1. Mn$_{2}$FeO$_{3}$ [C2/m, monoclinic]: self-consistent phonons (a learned potential corrected by r²SCAN+U, on DFT's structure as the potential relaxed it when warm) dynamical stabilization temperature from SCPH with an r2SCAN+U-corrected potential 0.0 K, anharmonicity measure σ without zero-point motion at 300 K from SCPH with an r2SCAN+U-corrected potential 0.28, lowest static phonon frequency among cell-doubling modes, from SCPH at 300 K using an r2SCAN+U-corrected interatomic potential 57 cm-1, SCPH-renormalized static frequency of the softest optical phonon at q = 0 and T = 300 K in an ML potential corrected to r2SCAN+U 112 cm-1, static frequency of the softest supercell mode at 300 K from SCPH with a machine-learned potential corrected to r2SCAN+U 57 cm-1, vibrational entropy S$_{vib}$ at 300 K from SCPH with an r2SCAN+U-corrected potential 135.6 J/(mol K)